Simulation summary

Calculations on Ca5Zn2Bi in I4/mcm, No. 140 with r2SCAN yield a field gradient Vzz (Zn) of -1.77 ×10²¹ V/m², a field gradient's asymmetry (Zn) of 0.42, a quadrupole coupling size (Zn) of 5.24 MHz, a highest NQR line (Zn) of 1.52 MHz, a field gradient Vzz (Bi) of 8.07 ×10²¹ V/m² and a field gradient's asymmetry (Bi) of 0.00.
With r2SCAN, we obtain for U2RhC2 in I4/mmm, No. 139 a field gradient Vzz (Rh) of -19.1 ×10²¹ V/m², a field gradient's asymmetry (Rh) of 0.00, a field gradient Vzz (C) of 0.35 ×10²¹ V/m² and a field gradient's asymmetry (C) of 0.00.
With r2SCAN+rVV10, we obtain for CsAuP in Cmce, No. 64 a field gradient Vzz (Cs) of -5.16 ×10²¹ V/m², a field gradient's asymmetry (Cs) of 0.91, a quadrupole coupling size (Cs) of 0.428 MHz, a highest NQR line (Cs) of 0.084 MHz, a field gradient Vzz (P) of 7.18 ×10²¹ V/m² and a field gradient's asymmetry (P) of 0.56.
With r2SCAN, we obtain for NaMg4(AsO4)3 in I-42d, No. 122 a field gradient Vzz (Na) of 0.62 ×10²¹ V/m², a field gradient's asymmetry (Na) of 0.00, a quadrupole coupling size (Na) of 1.55 MHz and a highest NQR line (Na) of 0.777 MHz.